Cs2Cd2AsBr3 (P-4m2); r²SCAN+rVV10; modulus of elasticity in shear: 10 GPa; Young's modulus E: 27 GPa